Task: estimate the DFT-PBEsol result for Y₃SbO₆ (space group R3̄, rhombohedral) (remark: doubtful).
Answer: harmonic mean of the directional hole effective masses 2.078 mₑ